First-principles data

Compound & Theory & Remark & Result \\
\hline
LaVO$_4$(011)/tetragonal GeO$_2$(101) junction & r²SCAN+rVV10 & - & interfacial work of separation 1.05 J m⁻²; shortest film–substrate distance 1.84 Å; interface dipole barrier -0.90 eV \\
InGaAs$_2$(112) [zincblende (110)]/CdSnAs$_2$(110) junction, coincidence cell 3 & r²SCAN+rVV10 & - & interfacial work of separation 1.39 J m⁻²; shortest cross-interface distance d$_{min}$ 2.45 Å; interface dipole potential step 0.01 eV \\
Os(0001) on TaN(11−20) (ε-TaN structure) & r²SCAN+rVV10 & - & interfacial work of separation 3.10 J m⁻²; W$_{adh}$ (upper limit 2 × metal surface energy) 3.10 J m⁻²; equilibrium wetting angle θ$_{eq}$ 99 deg; interlayer distance at the interface 1.88 Å \\
hexagonal MoTe$_2$(0001)/WS$_2$(0001) junction & r²SCAN+rVV10 & - & interfacial work of separation 0.303 J m⁻²; shortest film–substrate distance 3.67 Å; interface dipole barrier -0.0566 eV \\
Fd-3m YIr2(111) on P63/mmc NbSe2(0001) & r²SCAN+rVV10 & - & interfacial work of separation 2.40 J m⁻²; shortest film–substrate distance 2.32 Å; contact potential difference Φ(YIr$_2$) − Φ(NbSe$_2$) -2.26 eV \\
F-43m NbFeSb(110) on I-42d CuGaS2(110) & r²SCAN+rVV10 & - & interfacial work of separation 1.84 J m⁻²; shortest film–substrate distance 2.33 Å; interface dipole barrier -1.10 eV \\
CuTe(001)/BeSe(110) junction & r²SCAN+rVV10 & this method failed a lab check: work of separation & interfacial work of separation 0.219 J m⁻² \\
ErNiSb(110)/MgB$_7$(011) junction & r²SCAN+rVV10 & - & interfacial work of separation 2.57 J m⁻²; shortest film–substrate distance 2.03 Å; interface dipole barrier -1.25 eV \\
RuSb$_2$(110)/hexagonal MoTe$_2$(0001) junction & r²SCAN+rVV10 & - & interfacial work of separation 0.290 J m⁻²; shortest film–substrate distance 3.41 Å; interface dipole barrier 0.0682 eV \\
I4/mmm MoSi2(001) on Pnma GeS(100) & r²SCAN+rVV10 & this method failed a lab check: work of separation & interfacial work of separation 0.97 J m⁻² \\
cubic ZnS(110)/GdNbO$_4$(010) junction & r²SCAN+rVV10 & - & interfacial work of separation 0.554 J m⁻²; shortest film–substrate distance 2.06 Å; interface dipole barrier 0.756 eV \\
Ge$_2$Sb$_2$Te$_5$(0001)/BaMg$_2$Sb$_2$(0001) junction & r²SCAN+rVV10 & - & interfacial work of separation 0.42 J m⁻²; shortest film–substrate distance 3.04 Å; interface dipole barrier 0.00 eV \\
Pm-3m PdCu3(111) on R-3m YOF(0001) & r²SCAN+rVV10 & this method failed a lab check: work of separation & interfacial work of separation 0.510 J m⁻² \\
Co$_2$Si(101)/Ti$_5$Si$_3$(10-11) junction & r²SCAN+rVV10 & - & interfacial work of separation 4.90 J m⁻²; shortest film–substrate distance 2.16 Å; contact potential difference Φ(Co$_2$Si) − Φ(Ti$_5$Si$_3$) 1.46 eV \\
Ag(100)/hexagonal CuAlO$_2$(10-10) junction & r²SCAN+rVV10 & this method failed a lab check: work of separation & interfacial work of separation 0.785 J m⁻² \\
Sc$_3$InN(110)/LaTaO$_4$(001) junction, coincidence cell 2 & r²SCAN+rVV10 & this method failed a lab check: work of separation & interfacial work of separation 1.91 J m⁻² \\
GdTaO$_4$(001)/YScO$_3$(100) junction & r²SCAN+rVV10 & - & interfacial work of separation 1.80 J m⁻²; shortest film–substrate distance 2.15 Å; interface dipole barrier 0.807 eV \\
R3m KBrO3(11-20) on R-3c Al6Ge5(10-11) & r²SCAN+rVV10 & - & interfacial work of separation 2.53 J m⁻²; shortest film–substrate distance 1.70 Å; interface dipole barrier -0.72 eV \\
Sc$_5$Si$_3$(10-10)/SrSnO$_3$(001) junction & r²SCAN+rVV10 & this method failed a lab check: work of separation & interfacial work of separation 4.26 J m⁻² \\
BaZnO$_2$(10-12)/PdSe$_2$(001) junction, coincidence cell 2 & r²SCAN+rVV10 & - & interfacial work of separation 0.621 J m⁻²; shortest film–substrate distance 1.90 Å; interface dipole barrier -2.18 eV \\
RbHoS$_2$(10-14)/HfPdSn(110) junction & r²SCAN+rVV10 & - & interfacial work of separation 1.07 J m⁻²; shortest film–substrate distance 2.45 Å; interface dipole barrier -1.74 eV \\
I-42d MgGeP2(100) on P63mc ZnO(11-20) & r²SCAN+rVV10 & - & interfacial work of separation 1.53 J m⁻²; shortest film–substrate distance 1.63 Å; interface dipole barrier 0.227 eV \\
In(101)/Be(10-10) junction, coincidence cell 4 & r²SCAN+rVV10 & - & interfacial work of separation 1.56 J m⁻²; shortest film–substrate distance 2.57 Å; contact potential difference Φ(In) − Φ(Be) -0.551 eV \\
Fm-3m Pt(110) on I4/mmm Y2BiO2(101) & r²SCAN+rVV10 & - & interfacial work of separation 2.58 J m⁻²; shortest film–substrate distance 2.17 Å; contact potential difference Φ(Pt) − Φ(Y$_2$BiO$_2$) 1.83 eV \\